DFT results

BaZnAsF in P4/nmm, No. 129 was studied in r²SCAN, where its rms vibrational amplitude of barium along a single axis at T = 298 K equals 0.095 Å, its rms vibrational amplitude of zinc along a single axis at T = 298 K equals 0.110 Å, its rms vibrational amplitude of arsenic along a single axis at T = 298 K equals 0.094 Å and its rms vibrational amplitude of fluorine along a single axis at T = 298 K equals 0.110 Å.

a ZrRhAs(010) slab in Pnma, No. 62 (7.8 Å film) was studied in GGA-PBEsol, where its E_vac − EF equals 4.28 eV.